Calculated properties

According to r²SCAN, the 119Sn Mössbauer spectrum of Co₄SnSe₈ (No. 216) has a Sn Mössbauer shift δ (w.r.t. CaSnO₃ or SnO₂) of 1.95 mm/s and a Sn quadrupole splitting of 0.00 mm/s.

At the PET-OMat-S (machine-learned potential) level, Y3Ru2Al (P4/mmm) shows an elastic stiffness constant C44 of 35.97 GPa, a ν_VRH of 0.315, a longitudinal sound velocity v_l (polycrystalline) of 4.505 km/s, a transverse wave speed c_T in a polycrystalline solid of 2.343 km/s and a Debye temperature from elastic constants of 282.4 K.